At the r2SCAN level, Gd2Ge2O7 (space group P1) shows a volume of the conventional unit cell of 859.3 Å³ and a number of formula units Z of 6. According to r2SCAN+U, Ca2CoHfO6 (space group P21/c) has a unit cell volume of 226.2 Å³ and a number of formula units Z of 2. According to HSE06, orthorhombic TiPSe (space group Immm) has a unit cell volume of 194.9 Å³ and a number of atoms in the cell of 12. According to rSCAN, L12 AuCu3 (space group Pm-3m) has a unit cell volume of 52.23 Å³ and a number of atoms in the cell of 4. At the LDA level, NiAs-type chromium monotelluride (space group P63/mmc) shows a conventional cell volume (4 atoms) of 76.79 Å³ and a volume per atom of 19.20 Å³. According to MACE-MPA-0 (machine-learned potential), rhombohedral AlZr2C (space group R-3m) has a volume of the conventional unit cell (hexagonal axes, 12 atoms) of 204.6 Å³. According to LDA, orthorhombic Ga2Al2As3Bi (space group Cmm2) has a volume of the unit cell of 388.3 Å³, a number of formula units Z of 2 and a volume per atom of 24.27 Å³. According to HSE06, Ta2W3Co4 (space group P-3m1) has a volume of the unit cell (Z = 1) of 130.8 Å³ and a volume per atom of 14.53 Å³.